According to r²SCAN, Mn$_{5}$VTi$_{2}$B$_{2}$ (space group P4/mbm) has a unit cell volume of 229.0 Å³ and a number of formula units Z of 2. At the r²SCAN level, Sc$_{4}$O$_{3}$S$_{3}$ (space group P2/m) shows a cell volume V of 157.4 Å³, a number of formula units Z of 1 and a volume per atom of 15.74 Å³. According to r²SCAN, Zr12O13 (space group Amm2) has a unit cell volume of 629.0 Å³ and a number of atoms in the cell of 50. According to HSE06, FeCuBr$_{2}$I$_{2}$ (space group P1) has a cell volume V of 221.2 Å³ and a number of formula units Z of 1. According to LDA, L12 Fe$_{3}$Ge has a unit-cell volume (4 atoms) of 44.37 Å³. According to PBE, GaAlN2 (space group Pmn21) has a volume of the conventional unit cell of 89.50 Å³, a number of formula units Z of 2 and a volume per atom of 11.19 Å³. At the PET-MAD-S 1.6 (machine-learned potential) level, GaInBSb$_{3}$ (space group Imm2) shows a unit cell volume (12 atoms) of 320.2 Å³. According to PBEsol, palladosilicide (palladium silicide) has a unit cell volume (9 atoms) of 124.9 Å³. According to LDA, molybdenum antimonide (space group Im-3m) has a volume of the unit cell (40 atoms) of 856.1 Å³. According to HSE06, AuK$_{3}$CsCl$_{3}$ (space group Pm-3m) has a volume of the conventional unit cell (8 atoms) of 300.7 Å³. At the r²SCAN level, HfCdF$_{6}$ (space group Fm-3m) shows a conventional cell volume (Z = 4) of 600.7 Å³. According to SOGGA, MgMo4AlC2 (space group P-6m2) has a unit cell volume of 108.0 Å³ and a number of atoms in the cell of 8.